Nb₂CoB₂ in Immm by r²SCAN => first-neighbor distance r(B–B) 1.87 Å, closest Co–B contact distance 2.14 Å, closest Nb–B contact distance 2.41 Å
Y₃Sc in Imm2 by r²SCAN => mean Bader atomic volume of yttrium 30.1 Å3, mean Bader atomic volume of scandium 32.0 Å3
Zr₅Te₄ in I4/m, point defect Y(Zr) (12-fold site), 1 out of 15 by HSE06 => density of electronic states g(E) within roughly 0.4 eV on either side of the Fermi level 0.561 states/eV per atom
Ibam Ba2ZnAs2(010) on F-43m InSb(110) by r2SCAN+rVV10 => interfacial work of separation 0.450 J/m2, closest atomic contact across the interface 2.85 Å, interface dipole potential -1.54 eV
In₅Ga₃Te₄Se₄ in Cm, two-dimensional crystal, 1-layer by r2SCAN+D3(BJ) => energy of cleavage 0.30 J/m2
TaNb₁₄Fe in P4/mmm by r²SCAN => closest Nb–Fe contact distance 2.81 Å, first-neighbor distance r(Nb–Nb) 2.83 Å, closest Ta–Nb contact distance 2.85 Å
BaEu₆H₂Si₃B₆O₂₆ in P6mm by r²SCAN => log-log slope of magnetic moment versus volume 0.15, bulk modulus 139 GPa
MnPt₂Zn₂ in Cmmm by r2SCAN + SOC => magnetocrystalline anisotropy K 0.99 MJ/m³, magnetic anisotropy ΔE 0.44 meV per magnetic atom
GeO₂(10-11) (P3₁21)/Sc₂Te₃(001) (Fddd) junction by r2SCAN+rVV10 => closest atomic contact across the interface 1.89 Å
Cu₂InSnSe₄ in I-42m, 119Sn Mössbauer parameters by r2SCAN+rVV10 => Sn isomer shift relative to CaSnO₃ or SnO₂ 3.04 mm/s, quadrupole splitting ΔE_Q of Sn -0.07 mm/s, principal EFG component V_zz at the Sn site 0.82 ×10²¹ V/m², asymmetry parameter of the electric field gradient at Sn 0.00
Bi₄Ti₃O₁₂ in Pc by HSE06 => theoretical direct band gap 3.98 eV, theoretical band gap in the presence of spin-orbit coupling 3.42 eV, theoretical lowest direct bandgap including spin-orbit interaction 3.57 eV [expt.: Bi4Ti3O12 (phase not stated): band gap = 3.1 eV]
TeCl₄ in C2/c by PBEsol => formation energy per atom -0.68 eV atom⁻¹ [expt.: formation enthalpy = -323 kJ/mol, or -0.6695 eV/atom (298 K)]
BaPd₂Bi₂ in P2₁/m by r2SCAN+rVV10 => rigidity modulus 20.3 GPa, elastic modulus 55.6 GPa, Poisson's ratio σ 0.37, D_calc 9.80 g cm⁻³, bulk modulus 71.5 GPa
Cu₂MgSiSe₄ in I-42m by r2SCAN+rVV10 => Wulff shape elongation 1, flatness of the equilibrium crystal shape 1.32, mean surface energy of the equilibrium morphology 0.61 J/m2, formation energy of a 5 nm nanoparticle -0.521 eV atom⁻¹, equilibrium morphology sphericity 0.94, A({001})/A_total from the Wulff construction 22.5 %
VMnGa₅ in P4/mbm, double counting: fixed, bands: pbesol, kelvin: 600 by PBEsol+DMFT at 600 K with a fixed double counting, paramagnetic => paramagnetic DMFT band gap 0.0 eV, DMFT long-time local moment along one axis in the paramagnetic state, maximum over sites 2.43 μB, largest DMFT instantaneous local moment m_inst along the spin quantisation axis 2.91 μB
MgBeAsH in P3m1 by PBEsol => atomic volume 12.7 Å3/atom
sodalite (Na₄Al₃Si₃O₁₂Cl), temperature: 600 K by r²SCAN => median phonon mean free path for heat conduction 41 nm, median velocity of the phonons responsible for heat conduction 3.2 km s⁻¹, median lifetime of heat-carrying phonons 8.0 ps
HfZr3Se8 in R-3m by HSE06 => theoretical direct band gap 0.89 eV, theoretical band gap in the presence of spin-orbit coupling 0.70 eV, theoretical lowest direct bandgap including spin-orbit interaction 0.70 eV
Ba₃Si₂B₆O₁₆ in P-1, point defect V(O), Wyckoff position 2i (0.37, 0.95, 0.2) by DD-RSH-CAM (remark: further charges may be stable) => ε(+2/0) − E_v 5.21 eV, E_c − ε(+2/0) 4.41 eV
Sc₂Te₃ in Fddd, point defect O(Te), Wyck. 16e, frac. coords 0.38 0.12 0.12, defect's lowest-energy growth limit by r2SCAN+rVV10 with HSE06 band edges => midgap formation energy 1.28 eV
CeVI6 in P-31m by r2SCAN+U+rVV10 => theoretical direct band gap 0.56 eV, theoretical band gap in the presence of spin-orbit coupling 0.47 eV
Am(HF)(BF₄)₂F in P2₁/m by r²SCAN => saturation magnetization 0.41 T
Zn₂SnSiAs₄ in I-42m by r2SCAN + SOC (remark: The undoped crystal's own electrons and holes change the coefficient by 10 μV/K or more up to 10¹⁹ per cm³ at 600 K and up to 10¹⁹ at 900 K, and the second set's often at heavier doping and lower temperature too. Those values, of which some even have their sign reversed, hang on the gap, and on giving electrons and holes the same relaxation time. r2SCAN usually makes a gap too narrow. HSE06 gives these bands a gap of 0.69 eV) => thermoelectric power of the undoped crystal at 300 K -255 uV/K, thermoelectric power of the undoped crystal at 600 K -159 uV/K, thermoelectric power of the undoped crystal at 900 K -109 uV/K
KNaTl₂Cl₄ in P2/m by r2SCAN+rVV10 => ΔE_hull 41 meV per atom, E_coh 3.18 eV atom⁻¹, D_calc 4.38 g cm⁻³, formation energy per atom including spin-orbit coupling -1.631 eV atom⁻¹
BiInCl₆ in C2 by r2SCAN+rVV10 => effective electron mass at 16° to the a* axis 1.3 m₀, m_e* along b 1.8 m₀, electron effective mass at 16° from the c axis 3.6 m₀
Fm-3m Al(110) on P42/mnm MgTa2O6(101) by r2SCAN+rVV10 => closest atomic contact across the interface 1.78 Å, interface dipole potential 0.26 eV
Na₂AgPaSe₄ in P2/m by r2SCAN+rVV10 => electron occupation of the 4d subshell per silver atom 9.9, centre of gravity of the occupied Ag 4d states with respect to the top of the valence band -3.35 eV, electron occupation of the 6d subshell per protactinium atom 2.7, electron occupation of the 5f subshell per protactinium atom 1.7, centre of gravity of the occupied Pa 5f states with respect to the top of the valence band -1.74 eV, electron occupation of the 4p subshell per selenium atom 4.7
La₂Cu₂P₃ in C2/m, (0 1 0) surface, top layer La₂Cu₂P₃, then La₂Cu₂P₃ by r²SCAN => WF 3.52 eV
Cs₂CaPu₃O₁₂ in P-1 by r2SCAN shifted to the HSE06 gap => theoretical E_onset − E_g 0.04 eV, optical absorption edge at 10 μm⁻¹ (direct transitions only) 2.53 eV, coefficient of direct absorption for 589 nm light 0.00 per μm, ideal solar cell efficiency for a 0.5 μm thick absorber with direct absorption only 12.0 %
Tl2VBr4 in Pbam by r2SCAN+U+rVV10 => centre of gravity of the occupied Br 4p states with respect to the top of the valence band -3.10 eV
CoAsS in P2₁3 by r²SCAN (remark: without LO-TO splitting) => ω_max(Γ) 400 1/cm
CaMg₂Ga in Cmcm by r²SCAN => atomic volume 24.1 Å3/atom